Computed values

DD-r2SCANH with spin-orbit coupling predicts that Sn₂Mg₂AsP₃ (C2) has a calculated bandgap of 2.08 eV.
HSE06 predicts that Sr2MnN3 (Cmce) has a calculated bandgap of 1.65 eV.
HSE06 predicts that PuCuBr₅ (C2/c) has a calculated bandgap of 0.62 eV.
HSE06 gives the (11-20) surface of HgAsP (R3m) (7.0 Å film) a calculated bandgap of 0.43 eV.
HSE06 predicts that Zn₂Sr₂As₃ (C2/m) has a calculated bandgap of 0.70 eV.
r2SCAN gives Cu₃BiO₆ (Cmmm) a calculated bandgap of 0.00 eV.
optB88-vdW gives WSrBa₂O₆ (Fm3̄m) (lattice fixed to that of Ba₂CaWO₆) a calculated bandgap of 2.82 eV.
HSE06 gives ZnIrCl6 (C2) a calculated bandgap of 0.47 eV.
evGW0 gives ZnSi₈S (R3m) a calculated bandgap of 1.25 eV.
DD-RSH-CAM+SOC gives CdMg₂Se₂Te (Cmc2₁) (uniaxial strain ∥ [100]: -2%) a calculated bandgap of 3.13 eV.
HSE06 gives AlCuAg₂S₄ (I4̄) a calculated bandgap of 0.00 eV.
mBEEF predicts that phosphonium bromide (P4/nmm) (+4.5% shear, axes [100] and [001]) has a calculated bandgap of 4.82 eV.
rVV10 gives SnGePb (P3m1) a calculated bandgap of 0.00 eV.
HSE06 predicts that Cu2MnHfS4 (Fmm2) has a calculated bandgap of 2.76 eV.
HSE06 gives InSCl (P21/c) a calculated bandgap of 3.44 eV.
HSE06 gives Sb₂Po₂Se (R3̄m) a calculated bandgap of 0.00 eV.